{"formula": "ordered Hf0.5Zr0.5O2", "sg": "Pc", "case": "pair made of Hf-site Ta and Hf-site Sr, long-range-ordered alloy", "xc": "r2SCAN", "remark": "some electrons of Sr_Hf–Ta_Hf(-5) may be the host's own; Sr_Hf–Ta_Hf(-5) may not be converged; some electrons of Ta_Hf(-3) may be the host's own", "association energy for (Sr_{Hf}-Ta_{Hf}) (q = -5) formed from Sr_{Hf} (q = -2) + Ta_{Hf} (q = -3) (energy released on pairing) [eV]": -0.57}